Simulation summary

KLiS (P63/mmc) was studied in DFT (LDA), where its formation energy equals -1.43 eV/atom.
Within DFT-r2SCAN, Ni6GaSi (#123) is found to have a reflectance (450 nm) of 64 %, a reflectance (550 nm) of 68 %, a reflectance (633 nm) of 69 % and a reflectance (650 nm) of 70 %.
Within DFT-r2SCAN, FeRhPd2 (P4mm) is found to have a states at the Fermi level per eV per atom of its element (Fe 3d) of 0.43, a states at the Fermi level per eV per atom of its element (Rh 4d) of 0.72 and a states at the Fermi level per eV per atom of its element (Pd 4d) of 0.43.
Within r2SCAN+U+rVV10, α-bismuth tetratitanate is found to have a computed band gap of 2.70 eV. Experimentally, it has an optical gap of 3.24 eV (monoclinic, powder, UV-Vis diffuse reflectance).
P-type transport in Ca2BN2Cl (#62) was studied in HSE06 with spin–orbit coupling, where its highest power factor over relaxation time (300 K) equals 16 ×10¹⁰ W/(m K² s), its highest power factor over relaxation time (600 K) equals 19 ×10¹⁰ W/(m K² s) and its highest power factor over relaxation time (900 K) equals 20 ×10¹⁰ W/(m K² s).
Within DFT-r2SCAN, Cu3OsCl8 (#21) is found to have a nearest neighbours (Cu–Cl) of 2.27 Å and a nearest neighbours (Os–Cl) of 2.34 Å.
ZrIn5 (Cm) was studied in DFT-r2SCAN, where its field gradient Vzz (Zr) equals -6.02 ×10²¹ V/m², its field gradient's asymmetry (Zr) equals 0.29, its quadrupole coupling size (Zr) equals 25.6 MHz and its highest NQR line (Zr) equals 7.56 MHz.
Sr2Pd3AuSb4 (#115) was studied in DFT-r2SCAN, where its reflectance (450 nm) equals 35 %, its reflectance (550 nm) equals 39 %, its reflectance (633 nm) equals 53 % and its reflectance (650 nm) equals 55 %.
Within r2SCAN+rVV10, F-43m CdTe(110) on I-42m Cu2ZnGeS4(110) is found to have a work of separation of 0.430 J/m², a shortest distance across of 2.49 Å and an interface dipole of -0.296 eV.
Within BLYP, wurtzite-stannite MgCu2SiSe4 (+4.5% biaxial strain in the (010) plane) is found to have a mean electron effective mass of 0.12 m_e.
Within DFT-r2SCAN, SrCa2Al9 (#166) is found to have an elastic constant (C11) of 108 GPa, an elastic constant (C12) of 35.7 GPa, an elastic constant (C13) of 36.4 GPa, an elastic constant (C33) of 125 GPa, an elastic constant (C44) of 34.4 GPa and an elastic constant (C14) of -7.0 GPa.
Sb3SCl7 (Cm) was studied in r2SCAN+rVV10, where its field gradient Vzz (S) equals -6.12 ×10²¹ V/m², its field gradient's asymmetry (S) equals 0.82, its quadrupole coupling size (S) equals 10.3 MHz and its highest NQR line (S) equals 5.68 MHz.